{"compound": "cubic ordered Sn0.75Si0.25C", "space_group": "P-43m", "method": "DFT-PBEsol", "ne − no": 0.000}
{"compound": "alpha-CsCl", "space_group": "Pm-3m", "system": "at 1.5 GPa", "method": "DFT-PBEsol", "ne − no": 0.000}